DFT results

Crystal & Space group & Functional & Result \\
\hline
neodymium(III) oxide & Ia-3 & r²SCAN & average QTAIM atomic volume of Nd 17.8 Å³; average QTAIM atomic volume of O 16.9 Å³ \\
BaGe$_2$Ru & P2$_1$/m & r²SCAN & average QTAIM atomic volume of Ba 25.2 Å³; average QTAIM atomic volume of Ru 20.8 Å³; average QTAIM atomic volume of Ge 22.1 Å³ \\
Ag$_2$Cl$_8$Cu$_3$ & C2/m & r²SCAN+U & average QTAIM atomic volume of Ag 21.5 Å³; average QTAIM atomic volume of Cu 11.3 Å³; average QTAIM atomic volume of Cl 26.8 Å³ \\
Ag$_5$GaLa$_6$ & Immm & r²SCAN & average QTAIM atomic volume of La 25.0 Å³; average QTAIM atomic volume of Ag 30.3 Å³; average QTAIM atomic volume of Ga 30.6 Å³ \\